Co2Rh3Pd (Cmcm) by r2SCAN → convex hull distance ΔE_hull 73 meV atom⁻¹, cohesive energy per atom 4.93 eV atom⁻¹, D(E_F) 0.90 per eV per atom, bare electronic specific heat coefficient γ 12.66 mJ/(mol K²), crystal density 11.08 g/cm³
V5NiRh6 (Immm) by r2SCAN → convex hull distance ΔE_hull 30 meV atom⁻¹, cohesive energy per atom 5.44 eV atom⁻¹, D(E_F) 0.70 per eV per atom, bare electronic specific heat coefficient γ 19.8 mJ/(mol K²), crystal density 9.75 g/cm³
Ti3NiIr2Ga3 (P-62m) by r2SCAN → convex hull distance ΔE_hull 0.0 meV atom⁻¹, cohesive energy per atom 5.41 eV atom⁻¹, D(E_F) 0.17 per eV per atom, bare electronic specific heat coefficient γ 3.69 mJ/(mol K²), crystal density 10.1 g/cm³, heat of formation with spin-orbit effects included -0.804 eV atom⁻¹
Ca3Mg2Au3 (P6_3/mcm) by r2SCAN → convex hull distance ΔE_hull 43 meV atom⁻¹, cohesive energy per atom 3.18 eV atom⁻¹, D(E_F) 0.56 per eV per atom, bare electronic specific heat coefficient γ 10.48 mJ/(mol K²), crystal density 6.59 g/cm³, heat of formation with spin-orbit effects included -0.699 eV atom⁻¹
Ca2Ir2In3Al (Cm) by r2SCAN → convex hull distance ΔE_hull 99 meV atom⁻¹, cohesive energy per atom 4.25 eV atom⁻¹, D(E_F) 0.49 per eV per atom, bare electronic specific heat coefficient γ 9.20 mJ/(mol K²), crystal density 8.01 g/cm³, heat of formation with spin-orbit effects included -0.587 eV atom⁻¹
SrCuZn2Al (Imm2) by r2SCAN → convex hull distance ΔE_hull 71 meV atom⁻¹, cohesive energy per atom 2.67 eV atom⁻¹, D(E_F) 0.51 per eV per atom, bare electronic specific heat coefficient γ 6.00 mJ/(mol K²), crystal density 5.24 g/cm³
Hf3Zn4Al2 (C2/m) by r2SCAN → convex hull distance ΔE_hull 11 meV atom⁻¹, cohesive energy per atom 3.95 eV atom⁻¹, D(E_F) 0.37 per eV per atom, bare electronic specific heat coefficient γ 7.92 mJ/(mol K²), crystal density 9.36 g/cm³, heat of formation with spin-orbit effects included -0.374 eV atom⁻¹
FeCo2Zn (P4/mmm) by r2SCAN → convex hull distance ΔE_hull 57 meV atom⁻¹, cohesive energy per atom 3.98 eV atom⁻¹, D(E_F) 0.44 per eV per atom, bare electronic specific heat coefficient γ 4.16 mJ/(mol K²), crystal density 8.58 g/cm³
Sr2Rh5Ge4 (Fmmm) by r2SCAN → convex hull distance ΔE_hull 46 meV atom⁻¹, cohesive energy per atom 4.97 eV atom⁻¹, D(E_F) 0.50 per eV per atom, bare electronic specific heat coefficient γ 12.9 mJ/(mol K²), crystal density 7.83 g/cm³
MoNi2Rh6 (C2/m) by r2SCAN → convex hull distance ΔE_hull 51 meV atom⁻¹, cohesive energy per atom 5.36 eV atom⁻¹, D(E_F) 1.02 per eV per atom, bare electronic specific heat coefficient γ 21.69 mJ/(mol K²), crystal density 11.58 g/cm³
MgRhPd14 (Amm2) by r2SCAN → convex hull distance ΔE_hull 37 meV atom⁻¹, cohesive energy per atom 4.13 eV atom⁻¹, D(E_F) 1.10 per eV per atom, bare electronic specific heat coefficient γ 41.6 mJ/(mol K²), crystal density 11.22 g/cm³
AgAuSe4 (P2_1/m) by r2SCAN+rVV10 → convex hull distance ΔE_hull 0.0 meV atom⁻¹, cohesive energy per atom 3.06 eV atom⁻¹, D(E_F) 0.01 per eV per atom, bare electronic specific heat coefficient γ 0.12 mJ/(mol K²), crystal density 7.37 g/cm³, heat of formation with spin-orbit effects included -0.096 eV atom⁻¹
(O2)PtF6 (R-3) by r2SCAN+rVV10 → convex hull distance ΔE_hull 0.0 meV atom⁻¹, cohesive energy per atom 2.93 eV atom⁻¹, D(E_F) 0.41 per eV per atom, bare electronic specific heat coefficient γ 8.82 mJ/(mol K²), crystal density 4.71 g/cm³, heat of formation with spin-orbit effects included -1.060 eV atom⁻¹
YPd6Sn4 (P-6m2) by r2SCAN → convex hull distance ΔE_hull 45 meV atom⁻¹, cohesive energy per atom 4.42 eV atom⁻¹, D(E_F) 0.55 per eV per atom, bare electronic specific heat coefficient γ 14.2 mJ/(mol K²), crystal density 9.52 g/cm³, heat of formation with spin-orbit effects included -0.621 eV atom⁻¹
SmAuBi2 (P4/nmm) by r2SCAN+rVV10 (remark: 4f levels left out) → convex hull distance ΔE_hull 54 meV atom⁻¹, D(E_F) 0.32 per eV per atom, bare electronic specific heat coefficient γ 3.04 mJ/(mol K²), crystal density 12.15 g/cm³, heat of formation with spin-orbit effects included -0.621 eV atom⁻¹
LaIrZn (Pnma) by r2SCAN → convex hull distance ΔE_hull 8 meV atom⁻¹, cohesive energy per atom 4.85 eV atom⁻¹, D(E_F) 0.46 per eV per atom, bare electronic specific heat coefficient γ 3.27 mJ/(mol K²), crystal density 10.61 g/cm³, heat of formation with spin-orbit effects included -0.650 eV atom⁻¹
Ti4AgIn3 (I4/mmm) by r2SCAN → convex hull distance ΔE_hull 0.0 meV atom⁻¹, cohesive energy per atom 3.82 eV atom⁻¹, D(E_F) 0.35 per eV per atom, bare electronic specific heat coefficient γ 6.64 mJ/(mol K²), crystal density 7.12 g/cm³
La3Ir2Zn9 (Immm) by r2SCAN → convex hull distance ΔE_hull 61 meV atom⁻¹, cohesive energy per atom 3.22 eV atom⁻¹, D(E_F) 0.57 per eV per atom, bare electronic specific heat coefficient γ 18.9 mJ/(mol K²), crystal density 8.75 g/cm³, heat of formation with spin-orbit effects included -0.414 eV atom⁻¹
Yb2Zn17 (R-3m) by r2SCAN → convex hull distance ΔE_hull 0.0 meV atom⁻¹, cohesive energy per atom 1.77 eV atom⁻¹, D(E_F) 0.45 per eV per atom, bare electronic specific heat coefficient γ 20.3 mJ/(mol K²), crystal density 8.21 g/cm³, heat of formation with spin-orbit effects included -0.243 eV atom⁻¹
ScNiRuIn (Pmmm) by r2SCAN → convex hull distance ΔE_hull 0.0 meV atom⁻¹, cohesive energy per atom 4.79 eV atom⁻¹, D(E_F) 0.19 per eV per atom, bare electronic specific heat coefficient γ 1.76 mJ/(mol K²), crystal density 8.47 g/cm³
CrNi12Ga3 (P4/mmm) by r2SCAN → convex hull distance ΔE_hull 0.0 meV atom⁻¹, cohesive energy per atom 4.45 eV atom⁻¹, D(E_F) 0.67 per eV per atom, bare electronic specific heat coefficient γ 25.1 mJ/(mol K²), crystal density 9.09 g/cm³
Hf3NiAu2Zn3 (P-62m) by r2SCAN → convex hull distance ΔE_hull 33 meV atom⁻¹, cohesive energy per atom 4.32 eV atom⁻¹, D(E_F) 0.58 per eV per atom, bare electronic specific heat coefficient γ 12.42 mJ/(mol K²), crystal density 12.89 g/cm³, heat of formation with spin-orbit effects included -0.457 eV atom⁻¹
AlGe (Cm) by r2SCAN → convex hull distance ΔE_hull 106 meV atom⁻¹, cohesive energy per atom 3.63 eV atom⁻¹, D(E_F) 0.22 per eV per atom, bare electronic specific heat coefficient γ 1.04 mJ/(mol K²), crystal density 4.11 g/cm³
Y6Mg23Te (Fm-3m) by r2SCAN → convex hull distance ΔE_hull 0.0 meV atom⁻¹, cohesive energy per atom 2.40 eV atom⁻¹, D(E_F) 0.60 per eV per atom, bare electronic specific heat coefficient γ 42.6 mJ/(mol K²), crystal density 2.75 g/cm³, heat of formation with spin-orbit effects included -0.190 eV atom⁻¹
Mg7Ga5Sn (Imm2) by r2SCAN → convex hull distance ΔE_hull 144 meV atom⁻¹, cohesive energy per atom 2.31 eV atom⁻¹, D(E_F) 0.40 per eV per atom, bare electronic specific heat coefficient γ 12.2 mJ/(mol K²), crystal density 3.96 g/cm³, heat of formation with spin-orbit effects included -0.049 eV atom⁻¹
Co4Pt (Imma) by r2SCAN → convex hull distance ΔE_hull 50 meV atom⁻¹, cohesive energy per atom 4.96 eV atom⁻¹, D(E_F) 0.63 per eV per atom, bare electronic specific heat coefficient γ 7.45 mJ/(mol K²), crystal density 12.05 g/cm³, heat of formation with spin-orbit effects included -0.039 eV atom⁻¹
Ba8Ir2Au (C2/m) by r2SCAN → convex hull distance ΔE_hull 67 meV atom⁻¹, cohesive energy per atom 3.34 eV atom⁻¹, D(E_F) 0.66 per eV per atom, bare electronic specific heat coefficient γ 17.2 mJ/(mol K²), crystal density 5.26 g/cm³, heat of formation with spin-orbit effects included -0.229 eV atom⁻¹
CuCrTiSe4 (Imma) by r2SCAN → convex hull distance ΔE_hull 0.0 meV atom⁻¹, cohesive energy per atom 4.09 eV atom⁻¹, D(E_F) 0.07 per eV per atom, bare electronic specific heat coefficient γ 1.19 mJ/(mol K²), crystal density 5.55 g/cm³ [observed: CuCrTiSe4 (spinel, Fd-3m): density = 5.575 g/cm³ (X-ray density)]
SrMnSb2 (P4/nmm) by r2SCAN+rVV10 → convex hull distance ΔE_hull 0.0 meV atom⁻¹, cohesive energy per atom 3.51 eV atom⁻¹, D(E_F) 0.15 per eV per atom, bare electronic specific heat coefficient γ 1.40 mJ/(mol K²), crystal density 5.75 g/cm³, heat of formation with spin-orbit effects included -0.762 eV atom⁻¹
La3Ga3Al (C2/m) by r2SCAN → convex hull distance ΔE_hull 21 meV atom⁻¹, cohesive energy per atom 4.08 eV atom⁻¹, D(E_F) 0.57 per eV per atom, bare electronic specific heat coefficient γ 9.38 mJ/(mol K²), crystal density 5.95 g/cm³
IrAsO4 (I4_1md) by r2SCAN → convex hull distance ΔE_hull 100 meV atom⁻¹, cohesive energy per atom 4.55 eV atom⁻¹, D(E_F) 0.28 per eV per atom, bare electronic specific heat coefficient γ 3.90 mJ/(mol K²), crystal density 8.93 g/cm³, heat of formation with spin-orbit effects included -1.006 eV atom⁻¹
AgZn2Ga (R3m) by r2SCAN → convex hull distance ΔE_hull 67 meV atom⁻¹, cohesive energy per atom 2.13 eV atom⁻¹, D(E_F) 0.28 per eV per atom, bare electronic specific heat coefficient γ 2.64 mJ/(mol K²), crystal density 8.09 g/cm³